DFT results

* Na2TlSbCl6 (R3): r2SCAN+rVV10 electron density-of-states effective mass 9.5 m0, effective density of states in the conduction band at 300 K 7.4e+20 cm⁻³, energy separation between the two lowest conduction bands 0.00 eV, hole eff. mass 1.7 m0, m_dh* 1.6 m0, VB effective density of states at 300 K 5e+19 cm⁻³
* C6H8ClN3O5 (P-1): r2SCAN+rVV10 electron density-of-states effective mass 8.4 m0, effective density of states in the conduction band at 300 K 6.2e+20 cm⁻³, energy separation between the two lowest conduction bands 0.17 eV, hole eff. mass 13 m0, m_dh* 10 m0, VB effective density of states at 300 K 8.2e+20 cm⁻³
* CrVO3 (P1): r2SCAN+U electron density-of-states effective mass 8.8 m0, effective density of states in the conduction band at 300 K 6.6e+20 cm⁻³, ΔE to next CB (same spin) 0.04 eV, hole eff. mass 9.5 m0, m_dh* 6.2 m0, VB effective density of states at 300 K 3.9e+20 cm⁻³
* Tl3Pb2NpS6 (C2/m): r2SCAN+rVV10 electron density-of-states effective mass 4.7 m0, effective density of states in the conduction band at 300 K 2.5e+20 cm⁻³, ΔE to next CB (same spin) 0.05 eV, hole eff. mass 3.8 m0, m_dh* 5.8 m0, VB effective density of states at 300 K 3.5e+20 cm⁻³
* MnV(PO4)2(OH)2 (P-1): r2SCAN+U electron density-of-states effective mass 1.7 m0, effective density of states in the conduction band at 300 K 5.3e+19 cm⁻³, ΔE to next CB (same spin) 0.05 eV, energy distance to the bottom of the conduction band of opposite spin 0.89 eV, hole eff. mass 3.8 m0, m_dh* 3.3 m0
* Au2In2SeS3 (C2): r2SCAN+rVV10 electron density-of-states effective mass 0.25 m0, effective density of states in the conduction band at 300 K 3.1e+18 cm⁻³, energy separation between the two lowest conduction bands 1.29 eV, hole eff. mass 1.8 m0, m_dh* 6.3 m0, VB effective density of states at 300 K 4e+20 cm⁻³
* Li4CrNbO6 (C2): r2SCAN+U electron density-of-states effective mass 2.7 m0, effective density of states in the conduction band at 300 K 1.1e+20 cm⁻³, ΔE to next CB (same spin) 0.14 eV, hole eff. mass 44 m0, m_dh* 27 m0, VB effective density of states at 300 K 3.5e+21 cm⁻³
* C30H36N2O2 (P-1): r2SCAN+rVV10 electron density-of-states effective mass 3.2 m0, effective density of states in the conduction band at 300 K 1.5e+20 cm⁻³, energy separation between the two lowest conduction bands 1.14 eV, hole eff. mass 5.1 m0, m_dh* 4.6 m0, VB effective density of states at 300 K 2.5e+20 cm⁻³